Simulation summary

Compound; Space group; System; Method; Remark; Result
Ir2AgAuSn8; I4/mmm; +6.75% shear strain between [001] and [100]; r2SCAN; -; "average nearest-neighbor distance 2.766 Å; d_min(Au–first shell) 2.826 Å; longest center-to-vertex distance in the Au coordination polyhedron 2.935 Å"
HfTaSe4; P-3m1; +1.5% biaxial strain in the (0001) plane, other dimensions held; r2SCAN+D3(BJ); -; "average nearest-neighbor distance 2.638 Å; d_min(Se–first shell) 2.628 Å; longest center-to-vertex distance in the Se coordination polyhedron 2.649 Å"
YCuS2; P212121; (001) face, 6.2 Å film; r2SCAN; -; "average nearest-neighbor distance 2.310 Å; film thickness (nucleus to nucleus) 5.814 Å; minimum interatomic distance 2.191 Å"
vanadium dioxide(R); -; +2.25% shear strain between [110] and [001]; r2SCAN; -; "average nearest-neighbor distance 1.907 Å; d_min(O–first shell) 1.900 Å; longest center-to-vertex distance in the O coordination polyhedron 1.930 Å"
NiAuSn2; Pmmn; (100) face, 5.8 Å film; r2SCAN; -; "average nearest-neighbor distance 2.605 Å; film thickness (nucleus to nucleus) 4.331 Å; minimum interatomic distance 2.516 Å"
CsO3I; R3m; -; HSE06; doubtful: two programs disagree under PBEsol; "average nearest-neighbor distance 2.084 Å; mean I-site bond distance (CN = 3) 1.795 Å"
CePd2Zn3; P6/mmm; on the lattice of CeFe2Zn3; PBEsol; -; "average nearest-neighbor distance 2.580 Å; mean Pd-site bond distance (CN = 12) 2.721 Å"
silver fluoride; -; isolated sheet, -1% biaxial strain in its plane; r2SCAN; -; "average nearest-neighbor distance 2.365 Å; separation of the outermost nuclei along the surface normal 2.986 Å; d_min(Ag–first shell) 2.365 Å; longest center-to-vertex distance in the Ag coordination polyhedron 2.365 Å"